First-principles data

LaPt5Ge2 [Immm] by DFT-r2SCAN → formation energy from the elements -0.77 eV atom⁻¹
monoclinic SrCa5O6 [C2/m, No. 12], holes by HSE06 with spin–orbit coupling → 300 K Seebeck coefficient when doped to 1e+18 carriers per cubic centimeter 638 μV/K, 300 K Seebeck coefficient when doped to 1e+19 carriers per cubic centimeter 441 μV/K, 300 K Seebeck coefficient when doped to 1e+20 carriers per cubic centimeter 253 μV/K, 300 K Seebeck coefficient when doped to 1e+21 carriers per cubic centimeter 106 μV/K
tetragonal ScMg2In [P4/mmm, No. 123] by DFT-r2SCAN → unscreened Drude plasma energy 5.11 eV, smallest principal value of unscreened ħω_p 4.59 eV, lowest plasmon energy 12.29 eV, plasmonic FOM (−Re ε/Im ε) at 633 nm 0.06, percentage of solar radiation absorbed by an opaque slab 42 %, visible light transmittance of a 10 nm film 29 %
rhombohedral LaYAsSe [R3m, No. 160] by r2SCAN+rVV10 → Drude plasma frequency 4.34 eV, Fermi-surface rms average of vF 7.19 ×10⁵ m/s, ρ0λ product 19.5 ×10⁻¹⁶ Ω m², ħω_p,min 4.29 eV, maximum plasma frequency 4.45 eV, resistivity × MFP along the best axis 18.1 ×10⁻¹⁶ Ω m²
tetragonal BaTiO3 [P4mm, No. 99], barium diffusion via vacancies, ion charge: 2, path: the easiest by r2SCAN on a learned potential's paths → activation energy for migration 4.24 eV
CaRhO6Cl [P312] by DFT-r2SCAN → min. optical phonon freq. at Γ (imag. as negative) 185.7 1/cm
hexagonal Zr3PtCu2Al3 [P-62m, No. 189] by DFT-r2SCAN → Drude plasma frequency in the a direction 2.0 eV, ωp (E ∥ c) 3.5 eV
orthorhombic CsCoPdF6 [Imma, No. 74] by r2SCAN+U → net magnetization 0.00 Bohr magnetons per atom
FrMn4O8 [C2/m] by r2SCAN+U → distance to the convex hull 6 meV/atom, crystallographic density Dx 4.41 g/cm³, DFT+SOC formation energy -1.921 eV atom⁻¹
monoclinic Bi2ZnO4 [C2/m, No. 12], holes by HSE06 with spin–orbit coupling → 900 K Seebeck coefficient when doped to 1e+18 carriers per cubic centimeter 699 μV/K, 900 K Seebeck coefficient when doped to 1e+19 carriers per cubic centimeter 501 μV/K, 900 K Seebeck coefficient when doped to 1e+20 carriers per cubic centimeter 310 μV/K, 900 K Seebeck coefficient when doped to 1e+21 carriers per cubic centimeter 160 μV/K
P-3m1 La2O3(0001) on I41/amd ZrSiO4(100) by r2SCAN+rVV10 → W_sep 1.91 J/m², closest atomic contact across the interface 2.00 Å, interfacial dipole shift -1.51 eV
triclinic C8HCsN4O2 [P-1, No. 2], holes by HSE06 with spin–orbit coupling → 300 K Seebeck coefficient when doped to 1e+18 carriers per cubic centimeter 682 μV/K, 300 K Seebeck coefficient when doped to 1e+19 carriers per cubic centimeter 484 μV/K, 300 K Seebeck coefficient when doped to 1e+20 carriers per cubic centimeter 287 μV/K, 300 K Seebeck coefficient when doped to 1e+21 carriers per cubic centimeter 102 μV/K
Ti2Nb2WRu3 [I4mm] by MS-PBEl → DOS near EF (about ±0.4 eV) 0.545 states/eV per atom
orthorhombic PdPt14As [Amm2, No. 38] by DFT-r2SCAN → avg. Bader charge (Pd) 0.13 e, avg. Bader charge (Pt) -0.04 e, avg. Bader charge (As) 0.47 e
trigonal CaAl2Ge2O8 [P-3, No. 147] by DFT-HSE06 → calculated bandgap 5.67 eV
tetragonal MoIrZn [P4mm, No. 99] by DFT-r2SCAN → N(EF) with SOC 0.38 per eV per atom